Simulation summary

With r²SCAN, we obtain for Pt<sub>9</sub>Mg<sub>2</sub>Y (R-3m) an energy above hull of 102 meV/atom, a cohesive energy of 5.56 eV/atom, a states at Fermi level of 0.68 per eV per atom, an unenhanced Sommerfeld coefficient of 19.2 mJ/(mol K²), a density of 14.92 g/cm³ and a formation energy with spin-orbit coupling of -0.649 eV/atom.